Calculated properties

Calculations on Rb$_2$NiPd$_2$O$_6$ [C2/m] with HSE yield a calculated minimum direct energy gap of 2.75 eV.